{"formula": "Hf2PdSb3", "sg": "P-4m2, No. 115", "xc": "r2SCAN meta-GGA", "magnetic moment per atom [μ_B/atom]": 0.00}